{"compound": "SrY3Te3I2", "space_group": "P3m1", "method": "r²SCAN+rVV10", "spectral width of the transparent region above the lowest plasmon frequency [eV]": 0.00, "width of the spectral range with hyperbolic behavior [eV]": 0.47, "CIELAB chroma C*_ab": 13, "color coordinate L*": 35, "a*": 12, "CIELAB yellow-blue coordinate b*": -5}
{"compound": "KBa2TcO6", "space_group": "P2_1/c", "method": "r2SCAN meta-GGA", "minimum technetium–oxygen bond distance d_min [Å]": 1.88, "minimum potassium–oxygen bond distance d_min [Å]": 2.56, "minimum barium–oxygen bond distance d_min [Å]": 2.64}
{"compound": "sodium(110) on lanthanum aluminate (10−10)", "method": "r²SCAN+rVV10", "equilibrium interface separation d_eq [Å]": 1.28}
{"compound": "Al2O3", "space_group": "R3m", "method": "r2SCAN meta-GGA", "calculated lowest direct band-gap energy E_dir [eV]": 5.085, "observed": "Al2O3 (α (sapphire), R-3c): band gap 8.8 eV"}